Simulation summary

orthorhombic S1 Se3 W2 (space group Pmm2)
functional: optB88-vdW
unit cell volume: 249.2 Å³
number of formula units Z: 2
volume per atom: 20.77 Å³

WMo2O8 (space group P-3m1)
functional: rev-vdW-DF2
volume of the conventional unit cell: 171.2 Å³
number of atoms in the cell: 11

hexagonal N2 W1 Zn1 (space group P6_3mc)
functional: r2SCAN+SOC
unit cell volume: 84.34 Å³
number of atoms in the cell: 8

hexagonal Na1 Ni1 O2 (space group P6_3/mmc)
functional: DFT-PBE
unit cell volume (Z = 2): 97.03 Å³